[TPSS] AlB4N5 in I-4m2: cell volume V = 135.6 Å³, number of atoms in the cell = 20
[DFT (PBE)] layered perovskite Sr2MoO4: volume of the unit cell (Z = 2) = 200.6 Å³
[DFT (PBEsol)] Na2FeSnSe4 in I-4 (remark: not the ground state): cell volume (16 atoms) = 449.0 Å³
[DFT (PBEsol)] Ti3PbO in Pm-3m: conventional cell volume (5 atoms) = 73.66 Å³
[MACE-MPA-0 (machine-learned potential)] ZrWSi in Ima2: cell volume V (Z = 4) = 197.9 Å³, volume per atom = 16.49 Å³
[DFT (PBE)] Na3SI in Pm-3m: unit-cell volume = 150.9 Å³, number of atoms in the cell = 5
[r²SCAN+rVV10] Zn2F5 in Immm: unit cell volume (14 atoms) = 173.3 Å³, volume per atom = 12.38 Å³
[r²SCAN+rVV10] K3TaO2F4 in Imm2: unit cell volume (20 atoms) = 350.6 Å³, volume per atom = 17.53 Å³